| Crystal | Space group | System | Method | Remark | Result |
|---|---|---|---|---|---|
| Nb1.75Ta0.25O5 | C2/c | randomly substituted solid solution | HSE06 hybrid DFT | - | theoretical SOC-corrected band gap 4.14 eV; theoretical Eg^dir 4.35 eV; theoretical bandgap bowing coefficient b 0.39 eV |
| PdPtCu | I4mm | - | r2SCAN meta-GGA | - | number of electrons in occupied 4d states per Pd atom 9.3; centre of gravity of the occupied Pd 4d states with respect to the Fermi energy -2.59 eV; number of electrons in occupied 5d states per Pt atom 9.1; centre of gravity of the occupied Pt 5d states with respect to the Fermi energy -2.99 eV; number of electrons in occupied 3d states per Cu atom 9.7; centre of gravity of the occupied Cu 3d states with respect to the Fermi energy -2.22 eV |
| Pd5PbAs | P4/mmm | - | HSE06 hybrid DFT | - | DOS within ~0.2 eV of EF 0.296 states/eV per atom |
| Ru2MnAl | P4/mmm | - | r2SCAN meta-GGA | - | volume-specific absorption cross-section σ_abs/V of a small sphere in H₂O (400–700 nm) 12 μm²/μm³; volume-specific absorption cross-section σ_abs/V of a small sphere in H₂O (700–1350 nm) 4.8 μm²/μm³ |
| Sc2MgPt9 | P4/mmm | - | r2SCAN meta-GGA | - | magnitude of e²qQ/h at the Mg site 0.239 MHz; max. NQR freq. (Mg) 0.072 MHz |
| SrAs2S4 | P1 | - | r²SCAN+rVV10 shifted to the HSE06 gap | - | theoretical absorption onset relative to the band gap 0.10 eV; E_onset (direct absorption, α = 10/μm) 2.75 eV; direct optical absorption coefficient α at λ = 589 nm 0.00 per μm; maximum theoretical PV efficiency for a 0.5-micrometer-thick absorber (direct absorption only) 17.5 % |
| BaRh2InGa | P4/nmm | - | r2SCAN meta-GGA | - | unscreened Drude ħω_p 3.07 eV; smallest principal Drude plasma energy ħω_p 2.20 eV; ħω of the lowest plasmon 11.12 eV; localized surface plasmon resonance quality factor −ε1/ε2 at 633 nm 0.28; solar absorptance of an opaque sample 40 %; luminous transmittance of a 10 nm thick film 28 % |
| Ta4C2SbAs | P-6m2 | - | r2SCAN meta-GGA | - | L* (CIELAB colour) 80; CIELAB a* 0.00; CIELAB b* (+ yellow, − blue) 8; CIE 1976 a,b chroma 8 |
| Tl2Hg2PdCl8 | C2/m | conduction-band electrons | HSE06 + spin-orbit coupling | - | absolute Seebeck coefficient S(T = 900 K) at doping level N = 1e+18 cm⁻³ -742 uV/K; absolute Seebeck coefficient S(T = 900 K) at doping level N = 1e+19 cm⁻³ -543 uV/K; absolute Seebeck coefficient S(T = 900 K) at doping level N = 1e+20 cm⁻³ -344 uV/K; absolute Seebeck coefficient S(T = 900 K) at doping level N = 1e+21 cm⁻³ -135 uV/K |
| Ag2IF·H2O | P2_1 | positive charge carriers (holes) | HSE06 + spin-orbit coupling | - | absolute Seebeck coefficient S(T = 300 K) at doping level N = 1e+18 cm⁻³ 527 uV/K; absolute Seebeck coefficient S(T = 300 K) at doping level N = 1e+19 cm⁻³ 330 uV/K; absolute Seebeck coefficient S(T = 300 K) at doping level N = 1e+20 cm⁻³ 150 uV/K; absolute Seebeck coefficient S(T = 300 K) at doping level N = 1e+21 cm⁻³ 28 uV/K |
| PtIn5 | I4/mcm | - | r2SCAN meta-GGA | - | number of electrons in occupied 5d states per Pt atom 9.0; centre of gravity of the occupied Pt 5d states with respect to the Fermi energy -3.79 eV; number of electrons in occupied 5s states per In atom 1.1; centre of gravity of the occupied In 5s states with respect to the Fermi energy -5.44 eV; number of electrons in occupied 5p states per In atom 1.9; centre of gravity of the occupied In 5p states with respect to the Fermi energy -3.82 eV |
| LiCa2Si | Fm-3m | - | r2SCAN meta-GGA | - | density 1.98 g cm⁻³; formation energy with respect to competing phases 83 meV atom⁻¹; electronic density of states at the Fermi level N(EF) 0.44 per eV per atom |
| monolayer SnS on Mo(100) | - | - | r²SCAN+rVV10 | the sheet didn't stay whole | work of adhesion W_adh for rigid separation 4.55 J/m²; height of the monolayer above the substrate surface 1.83 Å; contact work function 3.91 eV; vacuum level change (sheet-covered minus bare surface) 0.787 eV |
| rhombohedral LaAlO3 | R-3c | C substituting for Al, 1 in 8 | r2SCAN meta-GGA | - | total spin moment ms of the cell 1 Bohr magnetons; maximum site-projected spin moment 0.250 Bohr magnetons |
| Rb2LaCeSe4 | P2/m | - | r²SCAN+rVV10 | - | V/N 33 Å^3/atom |
| Pd15PtBi4 | P4/mmm | - | r2SCAN meta-GGA | - | closest Pd–Bi contact distance 2.78 Å; closest Pd–Pd contact distance 2.79 Å; closest Pd–Pt contact distance 2.79 Å |
| Y4Fe3Ga16 | P4/mmm | - | r2SCAN meta-GGA | - | orbital-resolved DOS at EF for Y 4d (eV⁻¹ per Y atom) 0.29; orbital-resolved DOS at EF for Fe 3d (eV⁻¹ per Fe atom) 0.84; orbital-resolved DOS at EF for Ga 4s (eV⁻¹ per Ga atom) 0.033; orbital-resolved DOS at EF for Ga 4p (eV⁻¹ per Ga atom) 0.16 |
| Ir3Pt | P4/mmm | Pd substituting for Pt, site fraction 1/8 | optB88-vdW | - | DOS within ~0.4 eV of EF 1.084 states/eV per atom |
| Ti2Fe3Al | P6_3/mmc | - | r2SCAN meta-GGA | - | Re εr at 633 nm wavelength -1.5; ε″(633 nm) 24 |
| Y4RuAg | F-43m | 99Ru Mössbauer spectrum | r2SCAN meta-GGA | - | Ru IS vs. Ru metal 0.27 mm/s; Ru quadrupole interaction eQV_zz 0.42 mm/s; electric field gradient Vzz at Ru 5.38 ×10²¹ V/m²; η of the EFG at Ru 0.00 |
| Y2FeAu | P4/mmm | biaxially strained by -1.5% in the (001) plane | DFT (PBEsol) | doubtful | net magnetic moment μ 0.0 Bohr magnetons per atom |
| Sc2ZrIr3 | Cmmm | - | r2SCAN meta-GGA | - | imaginary part of the dielectric constant due to interband transitions at 3 eV 13; imaginary part of the dielectric constant due to interband transitions at 5 eV 16 |
| Ca4TiN4 | P-1 | - | r2SCAN meta-GGA | - | Pugh's ratio B/G 2.00; longitudinal wave speed cL 7.20 km/s; transverse wave speed cT 3.95 km/s; average sound velocity 4.40 km/s; T_Debye 523 K; minimum phonon thermal conductivity 1.3 W/mK |
| V2FeGe(100) surface | Ama2 | outermost layer VFeGe, subsurface V and, on the other side, outermost layer V, subsurface VFeGe | r2SCAN meta-GGA | - | mean surface excess energy per unit area 2.19 J/m²; mean direction-averaged surface stress (tensile positive) 1.3 N/m |